Computed values

Within DFT-r2SCAN, Pb5S2SeTe2 (I4mm) is found to have a unit-cell volume of 626.2 Å³, a number of formula units Z of 2 and a volume per atom of 31.31 Å³. OPdRb2Se (#44) was studied in rev-vdW-DF2, where its unit cell volume equals 242.5 Å³, its number of formula units Z equals 2 and its volume per atom equals 24.25 Å³. AlNb (#123) was studied in DFT-r2SCAN, where its unit cell volume (2 atoms) equals 33.36 Å³. Within DFT (LDA), ordered Ta1.5Nb0.5WC3 (#189) is found to have a unit cell volume of 129.9 Å³ and a number of atoms in the cell of 12. Within DFT-PBEsol, O3SrTi (#167) is found to have a cell volume V (hexagonal axes) of 352.8 Å³ and a number of formula units Z of 6. Within DFT-r2SCAN, GeHf2O8Sn (#3) is found to have a unit cell volume of 154.9 Å³ and a number of formula units Z of 1. Within DFT-r2SCAN, Co2Ga5V (#84) is found to have a cell volume of 241.8 Å³ and a number of formula units Z of 2. Within DFT-HSE06, AlCu2Ti (#225) is found to have a volume of the conventional unit cell (16 atoms) of 216.5 Å³ and a volume per atom of 13.53 Å³. Within r2SCAN+rVV10, InSb2Te4 (R-3m) is found to have a volume of the unit cell (hexagonal axes, Z = 3) of 666.5 Å³ and a volume per atom of 31.74 Å³. Ag2KRbTe2 (#12) was studied in DFT-HSE06, where its cell volume V equals 406.3 Å³ and its number of formula units Z equals 2. β-Li3Sb was studied in DFT-r2SCAN, where its cell volume (16 atoms) equals 278.7 Å³. Within PET-OMAD-S (machine-learned potential), Y2PdPb (P21/m) is found to have a cell volume V of 198.3 Å³ and a number of formula units Z of 2.